{"compound": "Ni3PtFe8", "space_group": "P-3m1", "method": "PBEsol", "unit cell volume (Z = 1) [Å³]": 139.2, "volume per atom [Å³]": 11.60}
{"compound": "Ti6CoGa2", "space_group": "P-62m", "method": "PBE", "unit cell volume (9 atoms) [Å³]": 144.3}
{"compound": "RuNiAl2", "space_group": "P4/mmm", "method": "PBE", "unit cell volume [Å³]": 51.71, "number of atoms in the cell": 4}
{"compound": "PtLi2", "space_group": "P6_3/mmc", "method": "PBE", "volume of the conventional unit cell (6 atoms) [Å³]": 83.82}
{"compound": "NaVO2", "space_group": "C2/m", "method": "r2SCAN+rVV10", "unit cell volume (Z = 2) [Å³]": 81.03}
{"compound": "cubic RbPbI3", "space_group": "Pm-3m", "method": "PET-OMAD-S (machine-learned potential)", "unit-cell volume (Z = 1) [Å³]": 242.4, "volume per atom [Å³]": 48.49}
{"compound": "chalcopyrite zinc germanium phosphide", "method": "PET-OMAD-S (machine-learned potential)", "conventional cell volume (16 atoms) [Å³]": 315.2}
{"compound": "Ga2In2AsP2Sb", "space_group": "P2", "method": "r2SCAN", "unit cell volume [Å³]": 205.3, "number of atoms in the cell": 8, "volume per atom [Å³]": 25.66}
{"compound": "K3SF", "space_group": "Pm-3m", "method": "PET-OMat-S (machine-learned potential)", "volume of the conventional unit cell [Å³]": 132.3, "number of atoms in the cell": 5}
{"compound": "Ta2NbGe2Si4", "space_group": "C222", "method": "r2SCAN+SOC", "unit cell volume (Z = 2) [Å³]": 269.6}
{"compound": "KSnI3 (potassium tin iodide)", "space_group": "P4/mbm", "method": "r2SCAN+rVV10", "unit cell volume (Z = 2) [Å³]": 440.2}
{"compound": "GaPd2Mg6", "space_group": "P-3m1", "method": "TM", "unit cell volume (Z = 1) [Å³]": 159.0}